Calculated properties

| formula | symmetry | case | functional | remark | result |
|---|---|---|---|---|---|
| TiAl3-type VPt$_{3}$ | - | for T = 600 K | DFT (r2SCAN) | metallic, and in good metals electrons carry most of the heat; the lattice part leaves out scattering by electrons, so may be too high | κ$_{L}$,a 3.0 W/(m·K); LTC along the b-axis 3.0 W/(m·K); κ$_{lat}$ (c axis) 2.8 W/(m·K) |
| Rb$_{2}$SiS$_{3}$ | C2/m | for T = 300 K | r2SCAN+rVV10 | - | κ$_{L}$,a 0.68 W/(m·K); LTC along the b-axis 1.0 W/(m·K); κ$_{lat}$ (c axis) 0.62 W/(m·K) |
| M'-thulium tantalate | - | for T = 300 K | DFT (r2SCAN) | - | κ$_{L}$,a 7.0 W/(m·K); LTC along the b-axis 4.0 W/(m·K); κ$_{lat}$ (c axis) 6.9 W/(m·K) |
| hydrogen hexatitanate | C2/m | for T = 300 K | DFT (r2SCAN) | - | lattice thermal conductivity 5.9 W/(m·K); monoisotopic lattice thermal conductivity 5.9 W/(m·K); lattice thermal conductivity κ$_{L}$ for 100 nm grains 4.1 W/(m·K); phonon thermal diffusivity D$_{ph}$ 2.5 mm²/s; volumetric heat capacity at constant volume 2.38 MJ/(m³ K) |
| neodymium stannate | Fd$\bar{3}$m | for T = 300 K | DFT (r2SCAN) | - | lattice thermal conductivity 5.7 W/(m·K); monoisotopic lattice thermal conductivity 5.7 W/(m·K); lattice thermal conductivity κ$_{L}$ for 100 nm grains 3.1 W/(m·K); phonon thermal diffusivity D$_{ph}$ 2.4 mm²/s; volumetric heat capacity at constant volume 2.40 MJ/(m³ K); heat-capacity-weighted anharmonic linewidth-to-frequency ratio in percent 2.6 |
| LiCoF$_{4}$ | P2$_{1}$/c | for T = 300 K | r2SCAN+U | - | lattice thermal conductivity 3.5 W/(m·K); monoisotopic lattice thermal conductivity 3.5 W/(m·K); lattice thermal conductivity κ$_{L}$ for 100 nm grains 3.2 W/(m·K); phonon thermal diffusivity D$_{ph}$ 1.1 mm²/s; volumetric heat capacity at constant volume 3.21 MJ/(m³ K); heat-capacity-weighted anharmonic linewidth-to-frequency ratio in percent 5.2 |
| Ba$_{3}$ScRhO$_{6}$ | R$\bar{3}$c | for T = 300 K | DFT (r2SCAN) | - | κ$_{L}$,a 4.6 W/(m·K); LTC along the b-axis 4.6 W/(m·K); κ$_{lat}$ (c axis) 9.1 W/(m·K) |
| BiMnVO$_{5}$ | P$\bar{1}$ | for T = 600 K | r2SCAN+U | - | lattice thermal conductivity 1.8 W/(m·K); monoisotopic lattice thermal conductivity 1.8 W/(m·K); lattice thermal conductivity κ$_{L}$ for 100 nm grains 1.5 W/(m·K); phonon thermal diffusivity D$_{ph}$ 0.68 mm²/s; volumetric heat capacity at constant volume 2.71 MJ/(m³ K); heat-capacity-weighted anharmonic linewidth-to-frequency ratio in percent 6.4 |